| Compound | Space group | Theory | Unit cell volume (20 atoms) [Å³] |
|---|---|---|---|
| TlZnCl3 | Pnma | r²SCAN+rVV10 | 482.6 |